Calculations on CsCl-type HfRu with BLYP yield a conventional cell volume (2 atoms) of 35.43 Å³ and a volume per atom of 17.72 Å³.

Calculations on CsErHgS₃ (space group No. 63) with r2SCAN+rVV10 yield a conventional cell volume of 663.4 Å³, a number of atoms in the cell of 24 and a volume per atom of 27.64 Å³.

With DFT (r2SCAN), we obtain for ZrMn6Al6 (space group Imm2) a conventional cell volume (Z = 2) of 388.2 Å³.

With DFT-PBEsol, we obtain for ordered Zn₀.₇₅Cd₀.₂₅As₂ (space group No. 21) a conventional cell volume (24 atoms) of 520.7 Å³.

Calculations on Na₂OSb₂Ti₂ (space group No. 139) with DFT (r2SCAN) yield a conventional cell volume of 286.7 Å³, a number of formula units Z of 2 and a volume per atom of 20.48 Å³.

With r2SCAN+rVV10, we obtain for As₃SbTh₃ (space group No. 129) a conventional cell volume (14 atoms) of 376.5 Å³.

Calculations on CoS₄Tl (space group No. 2) with r2SCAN+rVV10 yield a conventional cell volume (12 atoms) of 269.9 Å³ and a volume per atom of 22.49 Å³.

With DFT-PBEsol, we obtain for TlGaS₂ (thallium gallium sulfide) (space group No. 140) a conventional cell volume (Z = 4) of 387.4 Å³.

With DFT (r2SCAN), we obtain for K₂N₂O₅ (space group No. 26) a conventional cell volume (Z = 2) of 305.8 Å³ and a volume per atom of 16.99 Å³.

With DFT-PBE, we obtain for cubic perovskite lanthanum scandate (space group No. 221) a conventional cell volume of 67.73 Å³ and a number of formula units Z of 1.

Calculations on ZnSnN₂ (zinc tin nitride) (space group No. 8) with DFT (r2SCAN) yield a conventional cell volume of 108.7 Å³ and a number of formula units Z of 2.

With DFT (LDA), we obtain for CSe₂ (carbon diselenide) (space group No. 15) a conventional cell volume (Z = 4) of 313.4 Å³.

Calculations on Rb2NpNbO6 (space group Fm-3m) with DFT (r2SCAN) yield a conventional cell volume (Z = 4) of 582.0 Å³.

Calculations on As₈CdSi₄Zn₃ (space group No. 81) with r2SCANh yield a conventional cell volume of 351.8 Å³ and a number of formula units Z of 1.

Calculations on Ga₂GdIr₆Y₃ (space group No. 160) with hybrid DFT (HSE06) yield a conventional cell volume (hexagonal axes, Z = 3) of 641.1 Å³.

Calculations on hexagonal gadolinia (space group No. 164) with DFT-PBEsol yield a conventional cell volume (Z = 1) of 69.37 Å³.

With DFT (r2SCAN), we obtain for O₆PbSnTi₂ (space group No. 38) a conventional cell volume (Z = 2) of 268.8 Å³ and a volume per atom of 13.44 Å³.

With DFT-PBEsol, we obtain for SeO₂ (selenium(IV) oxide) (space group No. 92) a conventional cell volume (12 atoms) of 168.5 Å³ and a volume per atom of 14.04 Å³.

Calculations on beta-RuTa with DFT-PBEsol yield a conventional cell volume of 31.00 Å³ and a number of atoms in the cell of 2.

Calculations on AlAs (aluminum arsenide) with DFT-PBEsol yield a conventional cell volume (Z = 4) of 183.7 Å³ and a volume per atom of 22.97 Å³.

With PBE+D3(BJ), we obtain for SnS₂ (tin(IV) sulfide) (space group No. 227) a conventional cell volume of 1111 Å³ and a number of atoms in the cell of 48.

Calculations on Bi₂GeTe₄ (space group No. 160) with DFT (LDA) yield a conventional cell volume (hexagonal axes, Z = 3) of 664.5 Å³.

Calculations on Al₂Bi₅LaO₁₂ (space group No. 8) with SevenNet-0 (machine-learned potential) yield a conventional cell volume of 615.9 Å³ and a number of atoms in the cell of 40.

With DFT-PBEsol, we obtain for Br₄GeNa₂ (space group No. 65) a conventional cell volume (14 atoms) of 408.2 Å³.